Calculated properties

[r2SCAN] Bi2(SeO3)2(SeO4) (C2/c): unit cell volume = 902.4 Å³, number of atoms in the cell = 60, volume per atom = 15.04 Å³
[r2SCAN] Y2Mn3S3Cl6 (R-3c): unit cell volume (hexagonal axes) = 2387 Å³, number of atoms in the cell = 84
[CHGNet 0.3.0 (machine-learned potential)] Mn5B2 (C2/c): unit cell volume = 261.0 Å³, number of atoms in the cell = 28
[rev-vdW-DF2] TiSi2C2Sn (P3m1): unit cell volume = 86.11 Å³, number of atoms in the cell = 6
[PBEsol] Ta4Au (Fmmm): unit cell volume = 349.0 Å³, number of formula units Z = 4
[PBEsol] Mo2Co (I4/mcm): unit cell volume (Z = 4) = 163.4 Å³, volume per atom = 13.61 Å³
[PW91] ZrTaC2 (R-3m): unit cell volume (hexagonal axes, 12 atoms) = 145.1 Å³
[r2SCAN] K2FeVF6 (Fm-3m): unit cell volume (Z = 4) = 556.8 Å³, volume per atom = 13.92 Å³
[sX-LDA] TaAu2 (P6/mmm): unit cell volume = 50.07 Å³, number of atoms in the cell = 3
[HSE06+D3(BJ)] Ca2FeO3Br (P4/nmm) (remark: not the ground state): unit cell volume = 210.0 Å³, number of formula units Z = 2
[HSEsol] Li2MoO3(TeO3) (P21/c): unit cell volume (Z = 4) = 472.4 Å³
[PET-OMAD-S+D3(BJ) (machine-learned potential)] InAlN2 (Pna21): unit cell volume = 200.0 Å³, number of formula units Z = 4